Calculated properties

Compound	Symmetry	Functional	Cell volume per atom [Å3/atom]
Ca₂LaSr₃Te₆	C2/m, monoclinic	r²SCAN+rVV10	34.6